{"compound": "Ba2Cu2NpS5", "space_group": "C2/m", "method": "r²SCAN", "electron density-of-states effective mass [m_0]": 7.8, "CB effective density of states at 300 K [cm^-3]": 5.4e+20, "ΔE to next CB (same spin) [eV]": 0.03, "effective hole mass [m_0]": 1.3, "hole density-of-states effective mass [m_0]": 1.6, "effective density of states for holes at T = 300 K [cm^-3]": 5.1e+19}
{"compound": "TaNaS2", "space_group": "P63/mmc, No. 194", "method": "r²SCAN", "electron density-of-states effective mass [m_0]": 1.9, "CB effective density of states at 300 K [cm^-3]": 6.5e+19, "spacing of the two lowest CBs [eV]": 0.71, "effective hole mass [m_0]": 0.62, "hole density-of-states effective mass [m_0]": 0.64, "effective density of states for holes at T = 300 K [cm^-3]": 1.3e+19}